Computed values

C3H10Mn2N2Se2 (Cmc21, orthorhombic); r2SCAN+rVV10; hole effective mass along the c axis 4.0 m_0; b-axis hole mass m_h,b 12 m_0
Rb2Pt3S4 (Fmmm), N on S's site; HSE06; (0/-1) CTL above the VBM 1.11 eV; (0/-1) CTL below the CBM 1.25 eV
K2NaScCl6 (P21/c); r2SCAN+rVV10 shifted to the HSE06 gap; long-wavelength index of refraction 1.67; high-frequency dielectric constant 2.80; n at 589 nm 1.70; optical birefringence (λ → ∞) 0.003; birefringence at 589 nm 0.004; ν_d 38
Na2S5 (Pnma, orthorhombic), free holes; HSE06 with spin–orbit coupling; thermoelectric power at 900 K and a carrier density of 1e+18 cm⁻³ 762 μV/K; thermoelectric power at 900 K and a carrier density of 1e+19 cm⁻³ 564 μV/K; thermoelectric power at 900 K and a carrier density of 1e+20 cm⁻³ 366 μV/K; thermoelectric power at 900 K and a carrier density of 1e+21 cm⁻³ 174 μV/K
Hf3ZrBN3 (Pm-3m), (110) surface, ending in half a plane of Hf2N2 over HfZrBN; r2SCAN; surface energy 2.50 J m-2
AsBa2BiCd(100) slab (Cmc21, orthorhombic), 9.4-Å-thick slab; HSE06; E_vac − E_VBM 3.52 eV
delta-Pd2Al3 (P-3m1), at 1.5 GPa; PBEsol (remark: without LO-TO splitting); highest-frequency Γ mode without LO–TO splitting 346 cm-1
NaGeO6I (P312), -2% biaxial strain in the (0001) plane; PBEsol; V/N 12.4 Å³ per atom
Ba3Ga2Ge2 (C2/m); r2SCAN; plasma energy ħω_p 2.06 eV; RMS Fermi velocity 3.20 ×10⁵ m/s; ρ_0 × λ 39.2 ×10⁻¹⁶ Ω m²; minimum plasma frequency 1.50 eV; maximum plasma energy ħω_p 2.41 eV; ρ_0λ along the best axis 30.0 ×10⁻¹⁶ Ω m²
CoAl3O6 (R3), at 600 K; r2SCAN+U; a-axis phonon thermal conductivity κ_ph 14 W m⁻¹ K⁻¹; κ_ph ∥ b 14 W m⁻¹ K⁻¹; c-axis lattice thermal conductivity 15 W m⁻¹ K⁻¹
Ag2GaAlO4 (I-4), holes; r2SCAN with spin–orbit coupling (remark: The undoped crystal's own electrons and holes change the coefficient by 10 μV/K or more up to 10¹⁸ per cm³ at 600 K and up to 10¹⁹ at 900 K, and the second set's often at heavier doping and lower temperature too. Those values, of which some even have their sign reversed, hang on the gap, and on giving electrons and holes the same relaxation time. r2SCAN usually makes a gap too narrow. HSE06 gives these bands a gap of 1.95 eV); thermoelectric power at 600 K and a carrier density of 1e+18 cm⁻³ 690 μV/K; thermoelectric power at 600 K and a carrier density of 1e+19 cm⁻³ 632 μV/K; thermoelectric power at 600 K and a carrier density of 1e+20 cm⁻³ 435 μV/K; thermoelectric power at 600 K and a carrier density of 1e+21 cm⁻³ 237 μV/K
MgPd9Te2 (P4/mmm); r2SCAN; computed energy gap including spin-orbit interaction 0.00 eV